Calculated properties

We ran DFT (r2SCAN) on ScMgGaAl intermetallic (space group Pmmm, #47) and found that its elastic constant (C44) is 70.4 GPa, its elastic constant (C55) is 71.1 GPa and its elastic constant (C66) is 71.3 GPa.
We ran DFT (r2SCAN) on the scandium platinum boride Sc8Pt24B (space group Pm-3m, #221) and found that its net moment is 0.00 μB per atom.
When the yttrium nickel aluminum silicide Y2Ni4AlSi3 (space group P-4m2, #115) (biaxially strained by +0.8% in the (001) plane) is calculated with BEEF-vdW (remark: doubtful), the density of states within about 0.2 eV of the Fermi level is 0.541 states/eV per atom.
When Ag2B2SeS3 (space group C2, #5) is calculated with r²SCAN shifted to the HSE06 gap, the refractive index at 589 nm (at 6° from a) is 2.71, the refractive index at 589 nm (along b) is 2.82 and the refractive index at 589 nm (nearly perpendicular to the ab plane) is 2.94.
When Ga on CdSe(000-1) is calculated with DFT (r2SCAN), the interface energy is 0.33 J/m².
When C15H14N2O2 (space group P-1) is calculated with r²SCAN+rVV10, the energy above hull is 228 meV/atom, the cohesive energy is 5.06 eV/atom and the density is 1.38 g/cm³.
When a (11-1)-oriented surface of magnesium niobium fluoride MgNbF6 (space group C2/m, #12) (terminated by half a layer of F, with F beneath) is calculated with DFT (r2SCAN), the surface energy is 0.33 J/m².
We ran r²SCAN+rVV10 on C6H10N3O6PZn (space group P-1, #2) and found that its energy above hull is 120 meV/atom, its cohesive energy is 4.71 eV/atom and its density is 2.10 g/cm³.
We ran SOGGA on a Cr-on-Mo substitution in niobium molybdenum silicide Nb2MoSi2 (space group P4/mbm, #127) (1-in-6 replacement) (remark: doubtful) and found that its net spin moment of the cell is 1.159 μB.
When the potassium strontium uranium chloride KSrUCl6 (space group P-31c, #163) is calculated with r²SCAN+U, the mean Bader basin volume (K) is 22.9 Å³, the mean Bader basin volume (Sr) is 19.1 Å³, the mean Bader basin volume (U) is 21.9 Å³ and the mean Bader basin volume (Cl) is 38.7 Å³.
When a neutral O vacancy (next to 1 Si) in Cd4GeSiO8 (space group P2/m, #10) (28-atom host supercell, chemical potentials taken from the elemental phases) is calculated with DFT (r2SCAN), the defect formation energy is 4.31 eV.
We ran DFT-PBEsol on a Hf-on-In substitution in fluorite-type AuIn2 (3.12% Hf doping) (remark: doubtful) and found that its density of states within about 0.4 eV of the Fermi level is 0.306 states/eV per atom.
We ran DFT (r2SCAN) on Y2Co3Al9 intermetallic (space group Cmcm, #63) and found that its bulk modulus is 120 GPa.
We ran a dielectric-dependent hybrid with spin–orbit coupling on LaAl0.75Sc0.25O3/LaGaO3 on LaGaO3(001) and found that its hole barrier from the first layer into the second is 0.095 eV, its calculated first layer's gap is 6.087 eV and its calculated second layer's gap is 5.822 eV.
We ran DFT (r2SCAN) on the barium hafnium nitride BaHfN2 (space group P4/nmm, #129) (evaluated at temperature T = 300 K) and found that its lattice thermal conductivity (a) is 7.6 W/(m K), its lattice thermal conductivity (b) is 7.6 W/(m K) and its lattice thermal conductivity (c) is 4.2 W/(m K).
We ran DFT (r2SCAN) on the (10-11) surface of Ga2Hf5N3 (space group R-3m) (ending in Ga over Hf, Hf, N, N and Hf and, on the other side, ending in Hf over N, Ga, Hf and Hf) and found that its mean surface energy is 1.93 J/m² and its mean tensile surface stress averaged over directions is 2.3 N/m.
We ran hybrid DFT (HSE06) on Sr2NBr (space group P6_3/mmc, #194) and found that its calculated least direct gap is 3.05 eV and its calculated band gap with spin-orbit coupling is 2.96 eV.
When Nb6FeBi2 intermetallic (space group P-62m, #189) (biaxially strained by -4.5% in the (11-20) plane) is calculated with DFT-PBEsol, the density of states within about 0.2 eV of the Fermi level is 0.849 states/eV per atom, the energy relative to the unstrained cell is 48.29 meV/atom and the mean in-plane stress, positive in tension is -9.148 GPa.
We ran DFT (r2SCAN) on CaInAl (space group Pnma) and found that its calculated band gap is 0.00 eV.
When the barium nickel germanide BaNiGe (space group Cmce, #64) is calculated with DFT-PBEsol, the calculated band gap is 0.00 eV.
When Ti2Zn3Al3 (space group Pmmm) is calculated with DFT (r2SCAN), the calculated band gap is 0.00 eV.
We ran DFT-PBEsol on MnPd7 intermetallic (space group Fm-3m, #225) (remark: not the ground state) and found that its longitudinal speed of sound in a polycrystal is 4.897 km/s, its transverse speed of sound in a polycrystal is 2.326 km/s and its elastic Debye temperature is 319.6 K.
We ran DFT (r2SCAN) on a (21-30)-oriented surface of Sc3Au2Hg3 intermetallic (space group P-62m, #189) and found that its surface energy is 1.13 J/m².
When cubic Sc2O3 (space group Ia-3) is calculated with DFT (r2SCAN), the lattice constant a is 9.832 Å. When it is measured, a = 9.81 Å (body-centred cubic).
We ran HISS on the potassium lithium manganese oxide KLiMnO2 (space group C2/m, #12) (↑↓↑↓ spin stacking of (010) planes) and found that its largest spin moment on one atom is 4.214 μB and its energy relative to the ferromagnetic start is -0.64 meV per Mn atom.
When the (210) surface of Tm3Rh2Ge2 (space group Pbcm) is calculated with DFT (r2SCAN), the work function is 3.58 eV.
When the palladium platinum antimonide PdPt6Sb2 (space group Immm, #71) is calculated with DFT (r2SCAN), the mean Bader basin volume (Pd) is 15.5 Å³, the mean Bader basin volume (Pt) is 18.0 Å³ and the mean Bader basin volume (Sb) is 16.6 Å³.
When Rb2Tc3Se6 (space group C2/c) is calculated with r²SCAN+rVV10 shifted to the HSE06 gap, the refractive index at 589 nm (along a) is 3.60, the refractive index at 589 nm (along b) is 3.95 and the refractive index at 589 nm (perpendicular to the ab plane) is 4.19.
When Ca3SbBO3 (space group P63/mmc) is calculated with DFT (r2SCAN), the lattice thermal conductivity along a at 300 K by the Boltzmann equation in r2SCAN is 2.59 W/(m K), the lattice thermal conductivity along b at 300 K by the Boltzmann equation in r2SCAN is 2.59 W/(m K), the lattice thermal conductivity along c at 300 K by the Boltzmann equation in r2SCAN is 3.02 W/(m K), the free path beyond which half of the heat is carried at 300 K by the Boltzmann equation in r2SCAN is 23.7 nm, the mean lattice thermal conductivity with one isotope of each element at 300 K by the Boltzmann equation in r2SCAN is 2.77 W/(m K) and the share of the heat-carrying phonons' scattering that is by four-phonon collisions at 300 K by the Boltzmann equation in r2SCAN is 12.4 %.
We ran BEEF-vdW on the sodium copper selenide NaCuSe (space group P6_3/mmc, #194) and found that its elastic constant C44 is 12.39 GPa, its Poisson's ratio (Hill average) is 0.285, its longitudinal speed of sound in a polycrystal is 3.929 km/s, its transverse speed of sound in a polycrystal is 2.155 km/s and its elastic Debye temperature is 259.3 K.
We ran DFT (r2SCAN) on CoIr intermetallic (space group I4_1/amd, #141) and found that its bulk modulus is 266 GPa.
We ran r²SCAN+rVV10 on Pd4Te3Br4 (space group P-1) and found that its energy of formation is -0.42 eV per atom.